Calculated properties

- LaBi4AgS8 [R3m]: PET-OMat-S (machine-learned potential) unit cell volume (hexagonal axes) 1239 Å³, number of atoms in the cell 42
- CsNa2As [R-3m]: r2SCAN unit cell volume (hexagonal axes) 411.7 Å³, number of atoms in the cell 12, volume per atom 34.31 Å³
- Zr2VFe3 [P6_3/mmc]: r2SCAN (remark: doubtful) unit cell volume 184.4 Å³, number of formula units Z 2, volume per atom 15.37 Å³
- NaAg3O4 [Pm-3n]: HSE06 unit cell volume 202.4 Å³, number of formula units Z 2
- Sn2ZnO3 [C2/m]: PBEsol unit cell volume (24 atoms) 384.2 Å³
- Mg3CdBeSeTe4 [Cm]: PBEsol unit cell volume (Z = 2) 590.1 Å³
- MoWRh3Co3 [P-4m2]: SevenNet-0 (machine-learned potential) unit cell volume 105.8 Å³, number of atoms in the cell 8
- HfZr3Se8 [I-42m]: MACE-MPA-0 (machine-learned potential) unit cell volume 590.7 Å³, number of formula units Z 2